DFT results

- Ga2InB2As5 (Cm, #8), neutral As monovacancy (site 1 of 5), 30-atom simulation cell: LDA (remark: doubtful: the moment doesn't fit the electron count, so bands are partly filled on this k-mesh) net spin moment of the cell 0.841 μB, largest spin moment on one atom 0.533 μB
- RhCs4O4 (C2/m, #12), N dopant on an O site, substitution level 1/16: r2SCAN+rVV10 net spin moment of the cell 9 μB, largest spin moment on one atom 1.466 μB
- BaLi2CsBr5 (P4/mmm, #123), S dopant on a Br site (6-fold site), substitution level 1/20: r2SCAN+D4 net spin moment of the cell 1 μB, largest spin moment on one atom 0.623 μB
- GaBa (R-3m, #166), neutral O at an interstitial site, 28-atom simulation cell: LDA (remark: doubtful) net spin moment of the cell 0.001 μB